DFT results

DFT (r2SCAN) predicts that MgZnS2 in P3m1 has a unit cell volume of 77.08 Å³ and a number of formula units Z of 1.

DFT (r2SCAN) gives TiMnSi4 in P2 a volume of the conventional unit cell (Z = 3) of 233.1 Å³.

r²SCAN+D3 predicts that Mg(OH)2·H2O in Cc, No. 9 has a unit cell volume (Z = 4) of 227.8 Å³.

r²SCAN+SOC predicts that ordered PbS0.75Te0.25 in R3m, No. 160 (remark: doubtful: it relaxed to a cell whose proportions differ from the given one's by over 8%) has a unit cell volume (hexagonal axes, 24 atoms) of 755.8 Å³.

hybrid DFT (HSE06) gives KSrP in P4/nmm a volume of the conventional unit cell (Z = 2) of 216.0 Å³.

rigid-ion Morse (force field) gives ordered Mg1.5Zn0.5SiO4 in P-3m1, No. 164 a unit cell volume of 149.4 Å³, a number of atoms in the cell of 14 and a volume per atom of 10.67 Å³.

DFT (r2SCAN) gives Ni2Bi3 in R-3c, No. 167 a unit cell volume (hexagonal axes, 30 atoms) of 664.8 Å³ and a volume per atom of 22.16 Å³.

DFT-LDA gives Ge2SiN4 in P21/m, No. 11 a cell volume (Z = 2) of 161.1 Å³.

r²SCAN+rVV10 gives MgGeBi2 in R3m, No. 160 a cell volume (hexagonal axes) of 1466 Å³ and a number of atoms in the cell of 48.

r²SCAN+rVV10 gives Zr8TiNbZn2Sb4 in P42/mcm, No. 132 a cell volume V of 653.8 Å³ and a number of formula units Z of 2.

DFT (r2SCAN) predicts that TmAuIn in P-62m has a cell volume (Z = 3) of 197.8 Å³.

MACE-MPA-0 (machine-learned potential) gives LaZnAl2Si in I4mm, No. 107 a unit-cell volume of 196.6 Å³ and a number of atoms in the cell of 10.

PET-OMAD-S+D3(BJ) (machine-learned potential) predicts that As2SnTeSe4 in P1, No. 1 has a volume of the conventional unit cell (8 atoms) of 210.8 Å³.

r²SCAN+rVV10 predicts that BiSbSe4 in C2/m, No. 12 has a volume of the conventional unit cell (Z = 4) of 713.0 Å³.

DFT (PBEsol) gives La2Pt2Ga3Ge3 in C2 a volume of the unit cell of 395.6 Å³, a number of atoms in the cell of 20 and a volume per atom of 19.78 Å³.

HSEsol gives Hg4STe3 in R3m, No. 160 a volume of the unit cell (hexagonal axes) of 759.6 Å³, a number of formula units Z of 3 and a volume per atom of 31.65 Å³.

PET-MAD-S 1.6+D3(BJ) (machine-learned potential) predicts that Mg3Cd3TeS5 in P31m, No. 157 has a conventional cell volume of 300.5 Å³ and a number of atoms in the cell of 12.

DFT (PBEsol) gives HfZr2C2 in C2/m, No. 12 a unit cell volume of 301.2 Å³, a number of formula units Z of 4 and a volume per atom of 15.06 Å³.

DFT (r2SCAN) predicts that Ni2PtAg5 in Cmmm, No. 65 has a conventional cell volume of 244.5 Å³ and a number of atoms in the cell of 16.

r²SCAN+rVV10 predicts that Sr3Os2Tc2O12 in R32, No. 155 has a unit-cell volume (hexagonal axes) of 707.9 Å³ and a number of atoms in the cell of 57.

DFT (PBEsol) gives Pt2CuAu in Fm-3m a unit-cell volume (Z = 4) of 236.5 Å³.

LAK predicts that rhombohedral sulfur in R-3, No. 148 has a unit-cell volume (hexagonal axes) of 452.0 Å³ and a number of atoms in the cell of 18.

EAM (force field) predicts that Fe7Pt in Im-3m has a unit cell volume of 184.4 Å³ and a number of formula units Z of 2.

DFT (PBEsol) predicts that Mn2ReCdGe2 in Cccm, No. 66 has a volume of the conventional unit cell (Z = 4) of 392.5 Å³.

SevenNet-l3i5 (machine-learned potential) predicts that Nb8RuIr3Co12 in R-3m, No. 166 has a cell volume (hexagonal axes, 72 atoms) of 982.9 Å³ and a volume per atom of 13.65 Å³.

r²SCAN+rVV10 predicts that Ag2Ta2Se5 in R-3m, No. 166 has a volume of the unit cell (hexagonal axes, Z = 3) of 560.8 Å³.

PET-MAD-S 1.6 (machine-learned potential) predicts that KSrN in P42/mmc, No. 131 has a cell volume of 156.4 Å³ and a number of atoms in the cell of 6.

DFT (r2SCAN) gives Cs2Pb2Cl3Br3 in Pmm2, No. 25 a volume of the conventional unit cell of 392.5 Å³, a number of formula units Z of 1 and a volume per atom of 39.25 Å³.

DFT (r2SCAN) predicts that Na3Ag3As2 in R-3m, No. 166 has a unit cell volume (hexagonal axes) of 555.1 Å³ and a number of formula units Z of 3.

MACE-MPA-0 (machine-learned potential) gives Sr3PbCu2O6 in C2, No. 5 a unit cell volume of 362.0 Å³, a number of formula units Z of 2 and a volume per atom of 15.08 Å³.

GFN1-xTB (tight binding) predicts that Ga4NPAs2 in Pmm2, No. 25 has a unit-cell volume (8 atoms) of 163.8 Å³ and a volume per atom of 20.47 Å³.

DFT (r2SCAN) gives Al3As2Bi in Imm2, No. 44 a cell volume (12 atoms) of 307.0 Å³.